First-principles data

With PBEsol+DMFT, we obtain for CoNi<sub>3</sub> (space group Imm2) a γ of 90.68 mJ/(mol K²).
Calculations on 1T-VSe2 (space group P-3m1) (+1% uniaxial strain along [0001]) with PBEsol+DMFT yield a γ of 11.853 mJ/(mol K²).
With PBEsol+DMFT, we obtain for Ni2AgS4 (space group Fd-3m) a γ of 13.223 mJ/(mol K²).
Experimentally, NbC0.5 (alloy, orthorhombic) has a Sommerfeld coefficient of 0.839 mJ/(mol K²). With PBEsol+DMFT, we obtain for Nb2C (space group P-3m1) a γ of 2.892 mJ/(mol K²).
Calculations on HfNbAg (space group I4mm) with PBEsol+DMFT yield a γ of 4.653 mJ/(mol K²).
Calculations on CoAl<sub>3</sub> (space group Cmcm) with PBEsol+DMFT yield a γ of 5.248 mJ/(mol K²).
Calculations on NiSiP<sub>2</sub> (space group C2) with PBEsol+DMFT yield a γ of 4.856 mJ/(mol K²).
Calculations on D019 WCo<sub>3</sub> (ε<sub>biax</sub> = +1.2% in the (0001) plane) with PBEsol+DMFT yield a γ of 16.356 mJ/(mol K²).